Simulation summary

When BaAuSeF in P4/nmm is calculated with DFT (PBEsol), the lowest optical phonon at the zone centre (negative if imaginary) is -56.04 cm⁻¹.
We ran r2SCAN+rVV10 on C6H3B3F9K3 in No. 2 and found that its bulk modulus is 22 GPa.
We ran DFT (r2SCAN) on Ca3Cu4Al2 in C2/m and found that its reflectance (450 nm) is 64 %, its reflectance (550 nm) is 66 %, its reflectance (633 nm) is 63 % and its reflectance (650 nm) is 63 %.
When ordered Sn0.5Si0.5O2 in No. 65 (under an applied pressure of 10 GPa) is calculated with DFT (PBEsol) (remark: without LO-TO splitting), the top optical phonon is 877 cm⁻¹.
When antiperovskite InNSc3 is calculated with DFT (r2SCAN), the mean phonon frequency (Sc) is 224 cm-1, the mean phonon frequency (In) is 122 cm-1 and the mean phonon frequency (N) is 448 cm-1.
We ran DFT (r2SCAN) on MgZnIn2 in P4/mmm and found that its absorption of a small sphere in water (400 to 700 nm) is 4.2 μm²/μm³ and its absorption of a small sphere in water (700 to 1350 nm) is 1.3 μm²/μm³.
We ran r2SCAN+U on AgNi2O4 in R-3m and found that its plasma frequency is 1.88 eV, its rms Fermi velocity is 1.91 ×10⁵ m/s, its resistivity times mean free path is 29.0 ×10⁻¹⁶ Ω m², its lowest plasma frequency is 1.85 eV, its highest plasma frequency is 1.90 eV and its resistivity times mean free path along best axis is 28.3 ×10⁻¹⁶ Ω m².
When Ba3P6Si4 in No. 11 is calculated with hybrid DFT (HSE06), the calculated band gap is 1.1 eV.
We ran PET-OMAD-S (machine-learned potential) on In4IrRh3 in No. 229 and found that its shear modulus (Hill average) is 33.08 GPa, its Young's modulus (Hill average) is 92.99 GPa, its highest zone-centre vibration of the computed cell is 206.4 cm⁻¹, its energy of mixing from RhIn and IrIn in the Pm-3m structure is -2.023 meV/atom and its Poisson's ratio (Hill average) is 0.406.
We ran DFT (r2SCAN) on MgCuZn in Imma and found that its permittivity at 633 nm (ε1) is -18 and its permittivity at 633 nm (ε2) is 18.
We ran DFT (r2SCAN) on CaMg2Y2 in No. 63 and found that its shear modulus is 18.2 GPa, its Young's modulus is 46.7 GPa, its Poisson ratio is 0.28, its density is 2.93 g/cm³, its hydrostatic bulk modulus is 35.5 GPa and its universal anisotropy index is 4.0.
We ran DD-RSH-CAM on substitutional tellurium on the arsenic site in As4Ba3Si2 in No. 15 (8f site, fractional coordinates 0.24, 0.43, 0.25) and found that its transition level above valence band (+1/0) is 1.41 eV and its transition level below conduction band (+1/0) is 0.02 eV.